First-principles data

HgZnTe2 (#160)
functional: PBE
unit-cell volume (hexagonal axes): 397.4 Å³
number of formula units Z: 3
volume per atom: 33.12 Å³

RbTiSe2 (R-3m)
functional: PBE
volume of the conventional unit cell (hexagonal axes): 308.8 Å³
number of atoms in the cell: 12
volume per atom: 25.73 Å³

alpha-PbO2-type GeO2 (Pbcn)
functional: r²SCAN
volume of the conventional unit cell: 109.6 Å³
number of atoms in the cell: 12

BaP (#71)
functional: r²SCAN
unit cell volume (8 atoms): 281.9 Å³
volume per atom: 35.23 Å³